DFT results

* Bi2O3 (Pbcn, #60): r²SCAN+rVV10 nearest-neighbour bond length d(Bi–O) 2.16 Å